{"compound": "PbSe2", "space_group": "Pa-3", "method": "HSE06", "computed minimum vertical gap between the valence and conduction bands [eV]": 1.22}
{"compound": "As2CsPa", "space_group": "#164", "method": "r²SCAN", "computed minimum vertical gap between the valence and conduction bands [eV]": 1.26}
{"compound": "Ba4MgN6Si2", "space_group": "#70", "method": "HSE06", "computed minimum vertical gap between the valence and conduction bands [eV]": 2.73, "computed band gap including spin-orbit coupling [eV]": 2.57}
{"compound": "CaGa2Se4", "space_group": "Cccm", "method": "r2SCAN+rVV10", "computed minimum vertical gap between the valence and conduction bands [eV]": 2.25}
{"compound": "Rb2KNaTc2O3(PO4)2", "space_group": "R3", "method": "HSE06", "computed minimum vertical gap between the valence and conduction bands [eV]": 3.06, "D_calc [g/cm^3]": 3.71, "energy above the convex hull of competing phases [meV/atom]": 61}
{"compound": "FeSe2O5", "space_group": "C2/c", "method": "HSE06", "computed minimum vertical gap between the valence and conduction bands [eV]": 2.81}
{"compound": "beryllium polyphosphate", "space_group": "#20", "method": "HSE06", "computed minimum vertical gap between the valence and conduction bands [eV]": 8.13, "computed band gap including spin-orbit coupling [eV]": 7.93}
{"compound": "Ba2MoNbO6", "space_group": "#225", "method": "HSE06", "computed minimum vertical gap between the valence and conduction bands [eV]": 1.68}